Simulation summary

[r2SCAN+SOC] hexagonal PbGe in P6_3mc: volume of the unit cell = 253.7 Å³, number of formula units Z = 4
[r²SCAN] tetragonal Pd12Zn3In in P4/mmm: volume of the unit cell = 238.2 Å³, number of atoms in the cell = 16
[PET-MAD-S 1.6+D3(BJ) (machine-learned potential)] cubic cadmium metavanadate in Fm-3m: volume of the unit cell (Z = 4) = 403.0 Å³
[GGA-PBE] cubic LaTiO3 in Pm-3m: volume of the unit cell = 61.88 Å³, number of formula units Z = 1
[PET-OMat-S (machine-learned potential)] cubic In2NiSn in Fm-3m: volume of the unit cell (Z = 4) = 351.6 Å³
[r2SCAN+SOC] tetragonal HfMoNb2Ge2 in I4mm: volume of the unit cell = 208.2 Å³, number of formula units Z = 2
[GGA-PBEsol] monoclinic AlGa4AsSb4 in Cm: volume of the unit cell = 549.3 Å³, number of formula units Z = 2
[revPBE] trigonal Mn4Nb2O9 in P-3c1: volume of the unit cell (30 atoms) = 360.3 Å³